Simulation summary

[PET-MAD-S 1.6 (machine-learned potential)] Ag5Al (No. 123): lowest optical phonon at the zone centre (negative if imaginary) = 59.68 cm⁻¹
[HISS] PtS (R3m): density of states within about 0.2 eV of the Fermi level = 0.247 states/eV per atom
[r²SCAN+rVV10] Tl4OTe (No. 11): nearest neighbours (Tl–O) = 2.28 Å, nearest neighbours (Tl–Te) = 3.14 Å
[DFT-r2SCAN] Zr4Ge2CN (No. 164): states at the Fermi level per eV per atom of its element (Zr 4d) = 0.54, states at the Fermi level per eV per atom of its element (Ge 4s) = 0.020, states at the Fermi level per eV per atom of its element (Ge 4p) = 0.31, states at the Fermi level per eV per atom of its element (C 2p) = 0.060, states at the Fermi level per eV per atom of its element (N 2p) = 0.072
[r²SCAN+SOC] GeSe2 (No. 72), conduction electrons: highest power factor over relaxation time (with a coefficient of at least 100 microvolt per K, 900 K) = 15 ×10¹⁰ W/(m K² s)
[revPBE+D3] C-type Dy2O3: energy of formation = -3.6 eV per atom [measured: formation enthalpy -1863.2 kJ/mol (cubic, 298 K)]
[DFT-HSE06] InVF6 (No. 148): sizes of the largest moments within atomic spheres (V) = 1.55 μB
[r²SCAN+rVV10] AgCu2TaSe4 (No. 111): mean Bader basin volume (Ag) = 23.1 Å³, mean Bader basin volume (Cu) = 14.6 Å³, mean Bader basin volume (Ta) = 14.5 Å³, mean Bader basin volume (Se) = 31.7 Å³
[G₀W₀@r²SCAN, with the vacuum from r²SCAN] (100)-oriented double perovskite Ba2ScTaO6 surface (No. 225) (remark: from the mean of two faces 2.4 eV apart): surface electron affinity by G0W0 at the most stable face = 0.86 eV, surface ionisation energy by G0W0 at the most stable face = 6.08 eV
[DFT-r2SCAN] ZrNb2N (No. 129): width of hyperbolic range = 0.00 eV, mean interband ε2 from 800 to 2500 nm = 51
[DFT-r2SCAN] monazite NdPO4, temp. 600 K: cubic forces at classical thermal displacements percent of harmonic = 18, four phonon percent of heat carrying phonons scattering = 14, tunnelling percent of conductivity = 23
[r²SCAN's bands fitted to HSE06's (with spin-orbit coupling)] Sn2SbTe2 (R3m), temperature: 300, bands: hse06, carriers: electrons, doping: 19: band gap of the bands used, in HSE06 with spin-orbit coupling = 0.09 eV
[DFT-r2SCAN] Sc6Se5 (C2/m): unscreened plasma energy of free electrons = 2.26 eV, least unscreened plasma energy over polarisations = 2.20 eV, lowest plasmon = 11.98 eV, plasmonic quality −ε1/ε2 at 633 nm = 0.86, sunlight absorbed by an opaque piece = 40 %, daylight through a 10 nm film = 53 %
[DFT-r2SCAN] Y4Rh3 (No. 166): shear modulus = 33.3 GPa, Young's modulus = 88.9 GPa, Poisson ratio = 0.34, density = 7.00 g/cm³, hydrostatic bulk modulus = 90.5 GPa, universal anisotropy index = 1.9
[r²SCAN with HSE06 band edges] ordered Sc0.25Ga0.75N (No. 8), N_{Ga}, under growth conditions most conducive to the defect, on the 2a site at (0.5, 0, 0.49) (remark: further charges may be stable): formation energy with Fermi level at valence band top (charge +2) = 4.26 eV, formation energy with Fermi level at valence band top (charge +1) = 5.59 eV, formation energy with Fermi level at valence band top (charge 0) = 7.07 eV, formation energy with Fermi level at valence band top (charge -1) = 9.47 eV, formation energy with Fermi level at valence band top (charge -2) = 12.95 eV
[MS-PBEl] HfMoCu (No. 129): volume = 16 Å³ per atom
[DFT-r2SCAN] Co2CuGe (No. 139): log moment slope with log volume = 2.79, hydrostatic bulk modulus = 170 GPa
[r²SCAN shifted to the HSE06 gap] Li2Sc2HfS6 (C2/m): refractive index at long wavelengths = 2.51, electronic permittivity = 6.29, refractive index at 589 nm = 2.70, birefringence at long wavelengths = 0.221, birefringence at 589 nm = 0.304, onset of direct absorption at 1 per μm = 3.30 eV
[DFT-HSE06] 4H-SiC, O_{C}-B_{C} pair (remark: shallow levels aren't counted): highest stable charge = 1 e, lowest stable charge = -1 e
[DFT-r2SCAN] (010)-oriented Ti2VO6 surface (No. 58), thickness t = 9.9 Å: largest spin moment on one atom = 0.766 μB
[DFT-r2SCAN] NiAu4Li (No. 123): lowest optical phonon at the zone centre (negative if imaginary) = 37.36 cm⁻¹
[DFT-r2SCAN] FeAg8 (No. 139): density = 10.04 g/cm³, mean distance to the nearest neighbour = 2.846 Å, lattice constant a = 8.688 Å, lattice constant c = 4.027 Å, mean distance from the Fe site to its 12 nearest neighbours = 2.851 Å
[DFT-r2SCAN] (110)-oriented Pd4Ag3 surface (No. 71): work function = 4.9 eV
[DFT-r2SCAN] TiTaNi (No. 69): mean Bader charge (Ti) = 1.20 e, mean Bader charge (Ta) = 0.15 e, mean Bader charge (Ni) = -1.35 e
[r²SCAN+rVV10 shifted to the HSE06 gap] Rb3CeY2Te6 (No. 12): refractive index at long wavelengths = 2.24, electronic permittivity = 5.04, refractive index at 589 nm = 2.36, birefringence at long wavelengths = 0.109, birefringence at 589 nm = 0.144, onset of direct absorption at 1 per μm = 3.59 eV
[DFT-r2SCAN] CsOsO4 (No. 88): mean Bader basin volume (Cs) = 36.1 Å³, mean Bader basin volume (Os) = 13.9 Å³, mean Bader basin volume (O) = 19.5 Å³
[DFT-r2SCAN] Rb3Y2(BO3)3 (No. 33): nearest neighbours (B–O) = 1.35 Å, nearest neighbours (Y–O) = 2.18 Å, nearest neighbours (Rb–O) = 2.72 Å
[r²SCAN+rVV10] (100)-oriented CdSiSb2 surface (No. 122): surface energy = 0.7 J/m²
[r²SCAN+rVV10] Ca2Ga2S5 (No. 164) (remark: doubtful: it includes the strain energy of another functional's geometry): energy of formation = -1.5 eV per atom
[DFT-HSE06] Co2Mn3Fe(PO4)6 (No. 1): calculated band gap = 2.1 eV
[DFT-r2SCAN] Ti6Al2O (No. 164): elastic constant (C11) = 203 GPa, elastic constant (C12) = 141 GPa, elastic constant (C13) = 71.4 GPa, elastic constant (C33) = 285 GPa, elastic constant (C44) = 73.7 GPa, elastic constant (C14) = -36.0 GPa
[DFT-HSE06] C6H7ClINO4 (P-1): calculated least direct gap = 4.70 eV, calculated band gap with spin-orbit coupling = 4.47 eV, calculated least direct gap with spin-orbit coupling = 4.56 eV